Simulation summary

orthorhombic SnGaPd2 (Pmc21, No. 26) / r2SCAN / unit cell volume (8 atoms) 141.4 Å³
trigonal Ta7Yb2C8 (P-3m1, No. 164) / r2SCAN / unit cell volume (17 atoms) 212.8 Å³
NaBa4B3N6 (Im-3m) / r2SCAN / unit cell volume 495.6 Å³ / number of formula units Z 2 / volume per atom 17.70 Å³
tetragonal GaP (P42/mnm, No. 136) / GFN1-xTB (tight binding) / unit cell volume (8 atoms) 189.8 Å³